Simulation summary

DFT (r2SCAN) predicts that rhombohedral FrCeV₂O₇ [#160] has a volume of the unit cell (hexagonal axes, 33 atoms) of 709.2 Å³.